First-principles data

According to r2SCAN, AlAuCuTi (space group F-43m, cubic) has an energy above hull (E_hull) of 46 meV per atom, a cohesive energy per atom of 4.28 eV/atom, a Fermi-level density of states of 0.46 per eV per atom, a bare linear specific-heat coefficient γb of 4.32 mJ/(mol K²), a density of 9.26 g/cc and a ΔHf (incl. SOC) of -0.409 eV/atom.

Measurements on Ni9CeGe4 (phase not stated) find a Sommerfeld coefficient of 5502 mJ/(mol K²) (0.08 K, C/T at 80 mK, not extrapolated; non-Fermi-liquid heavy fermion, specific heat). According to r2SCAN, Ni9CeGe4 (space group I4/mcm, tetragonal) has an energy above hull (E_hull) of 13 meV per atom, a cohesive energy per atom of 4.76 eV/atom, a Fermi-level density of states of 0.87 per eV per atom, a bare linear specific-heat coefficient γb of 28.6 mJ/(mol K²) and a density of 8.77 g/cc.

According to r2SCAN, Nb5Bi (space group Cmmm) has an energy above hull (E_hull) of 55 meV per atom, a cohesive energy per atom of 5.72 eV/atom, a Fermi-level density of states of 0.76 per eV per atom, a bare linear specific-heat coefficient γb of 10.74 mJ/(mol K²), a density of 9.80 g/cc and a ΔHf (incl. SOC) of 0.046 eV/atom.

According to r2SCAN, HfScSi4 (space group Amm2, orthorhombic) has an energy above hull (E_hull) of 22 meV per atom, a cohesive energy per atom of 5.40 eV/atom, a Fermi-level density of states of 0.25 per eV per atom, a bare linear specific-heat coefficient γb of 3.48 mJ/(mol K²), a density of 5.64 g/cc and a ΔHf (incl. SOC) of -0.553 eV/atom.

At the r2SCAN+U+rVV10 level, Co2Rb3Cl8 (space group R-3m, rhombohedral) shows an energy above hull (E_hull) of 46 meV per atom, a Fermi-level density of states of 0.57 per eV per atom, a bare linear specific-heat coefficient γb of 17.3 mJ/(mol K²) and a density of 2.90 g/cc.

According to r2SCAN, Fe3MoSc2 (space group P6_3/mmc, hexagonal) has an energy above hull (E_hull) of 78 meV per atom, a cohesive energy per atom of 4.66 eV/atom, a Fermi-level density of states of 0.84 per eV per atom, a bare linear specific-heat coefficient γb of 11.94 mJ/(mol K²) and a density of 6.36 g/cc.

At the r2SCAN level, Al2ZnAu4Sc (space group R-3m, rhombohedral) shows an energy above hull (E_hull) of 86 meV per atom, a cohesive energy per atom of 3.78 eV/atom, a Fermi-level density of states of 0.38 per eV per atom, a bare linear specific-heat coefficient γb of 7.12 mJ/(mol K²), a density of 11.62 g/cc and a ΔHf (incl. SOC) of -0.502 eV/atom.

At the r2SCAN level, Zr2CeLiN4 (space group Cmcm, orthorhombic) shows an energy above hull (E_hull) of 0.0 meV per atom, a cohesive energy per atom of 6.22 eV/atom, a Fermi-level density of states of 0.40 per eV per atom, a bare linear specific-heat coefficient γb of 7.52 mJ/(mol K²) and a density of 6.55 g/cc.

According to r2SCAN, Zn2AuPd (space group P4/mmm, tetragonal) has an energy above hull (E_hull) of 6 meV per atom, a cohesive energy per atom of 3.02 eV/atom, a Fermi-level density of states of 0.32 per eV per atom, a bare linear specific-heat coefficient γb of 3.00 mJ/(mol K²), a density of 12.21 g/cc and a ΔHf (incl. SOC) of -0.413 eV/atom.

According to r2SCAN, GaCu5Se6 (space group Fmm2, orthorhombic) has an energy above hull (E_hull) of 3 meV per atom, a cohesive energy per atom of 3.45 eV/atom, a Fermi-level density of states of 0.69 per eV per atom, a bare linear specific-heat coefficient γb of 19.7 mJ/(mol K²) and a density of 5.76 g/cc.

According to r2SCAN, InHfRh2 (space group I4/mmm, tetragonal) has an energy above hull (E_hull) of 0.0 meV per atom, a cohesive energy per atom of 5.78 eV/atom, a Fermi-level density of states of 0.28 per eV per atom, a bare linear specific-heat coefficient γb of 2.64 mJ/(mol K²), a density of 12.46 g/cc and a ΔHf (incl. SOC) of -0.874 eV/atom.

According to r2SCAN, Au4CuMn (space group C2/m, monoclinic) has an energy above hull (E_hull) of 25 meV per atom, a cohesive energy per atom of 3.62 eV/atom, a Fermi-level density of states of 0.35 per eV per atom, a bare linear specific-heat coefficient γb of 4.86 mJ/(mol K²), a density of 15.47 g/cc and a ΔHf (incl. SOC) of -0.160 eV/atom.

At the r2SCAN+rVV10 level, AuLaS (space group R-3m, rhombohedral) shows an energy above hull (E_hull) of 134 meV per atom, a cohesive energy per atom of 5.32 eV/atom, a Fermi-level density of states of 0.33 per eV per atom, a bare linear specific-heat coefficient γb of 2.31 mJ/(mol K²), a density of 7.97 g/cc and a ΔHf (incl. SOC) of -1.607 eV/atom.

According to r2SCAN, Cu3NiSr2Si2 (space group P3m1, trigonal) has an energy above hull (E_hull) of 6 meV per atom, a cohesive energy per atom of 4.02 eV/atom, a Fermi-level density of states of 0.39 per eV per atom, a bare linear specific-heat coefficient γb of 7.44 mJ/(mol K²) and a density of 5.20 g/cc.

According to r2SCAN, InPt3Mg3 (space group R-3m, rhombohedral) has an energy above hull (E_hull) of 87 meV per atom, a cohesive energy per atom of 4.24 eV/atom, a Fermi-level density of states of 0.41 per eV per atom, a bare linear specific-heat coefficient γb of 6.79 mJ/(mol K²), a density of 10.14 g/cc and a ΔHf (incl. SOC) of -0.694 eV/atom.

According to r2SCAN, MnLa2N4 (space group Pnma, orthorhombic) has an energy above hull (E_hull) of 0.0 meV per atom, a cohesive energy per atom of 5.48 eV/atom, a Fermi-level density of states of 0.28 per eV per atom, a bare linear specific-heat coefficient γb of 4.55 mJ/(mol K²) and a density of 6.43 g/cc.

According to r2SCAN, Al5Y4Si2 (space group P2/m, monoclinic) has an energy above hull (E_hull) of 105 meV per atom, a cohesive energy per atom of 4.54 eV/atom, a Fermi-level density of states of 0.46 per eV per atom, a bare linear specific-heat coefficient γb of 12.0 mJ/(mol K²) and a density of 3.82 g/cc.

At the r2SCAN level, La6Rh2In (space group C2/m) shows an energy above hull (E_hull) of 60 meV per atom, a cohesive energy per atom of 4.62 eV/atom, a Fermi-level density of states of 0.79 per eV per atom, a bare linear specific-heat coefficient γb of 16.65 mJ/(mol K²) and a density of 7.17 g/cc.

According to r2SCAN, Ag3RhSr4 (space group Pmm2, orthorhombic) has an energy above hull (E_hull) of 21 meV per atom, a cohesive energy per atom of 2.91 eV/atom, a Fermi-level density of states of 0.54 per eV per atom, a bare linear specific-heat coefficient γb of 10.16 mJ/(mol K²) and a density of 5.39 g/cc.

According to r2SCAN+U, PbMn7O12 (space group Im-3) has an energy above hull (E_hull) of 17 meV per atom, a Fermi-level density of states of 0.13 per eV per atom, a bare linear specific-heat coefficient γb of 6.0 mJ/(mol K²), a density of 6.30 g/cc and a ΔHf (incl. SOC) of -1.904 eV/atom.

According to r2SCAN, Y3Cu4Zn4 (space group Immm) has an energy above hull (E_hull) of 38 meV per atom, a cohesive energy per atom of 3.38 eV/atom, a Fermi-level density of states of 0.61 per eV per atom, a bare linear specific-heat coefficient γb of 15.7 mJ/(mol K²) and a density of 6.53 g/cc.

At the r2SCAN level, SnZn2Mg2 (space group Cmmm, orthorhombic) shows an energy above hull (E_hull) of 104 meV per atom, a cohesive energy per atom of 2.00 eV/atom, a Fermi-level density of states of 0.32 per eV per atom, a bare linear specific-heat coefficient γb of 3.75 mJ/(mol K²), a density of 5.12 g/cc and a ΔHf (incl. SOC) of -0.072 eV/atom.

At the r2SCAN+rVV10 level, Ga2CoSe4 (space group P-3m1, trigonal) shows an energy above hull (E_hull) of 31 meV per atom, a cohesive energy per atom of 3.68 eV/atom, a Fermi-level density of states of 0.17 per eV per atom, a bare linear specific-heat coefficient γb of 2.73 mJ/(mol K²) and a density of 5.52 g/cc.

According to r2SCAN, WRh4Ir2 (space group C2/m) has an energy above hull (E_hull) of 36 meV per atom, a cohesive energy per atom of 6.45 eV/atom, a Fermi-level density of states of 0.89 per eV per atom, a bare linear specific-heat coefficient γb of 14.63 mJ/(mol K²), a density of 16.46 g/cc and a ΔHf (incl. SOC) of -0.170 eV/atom.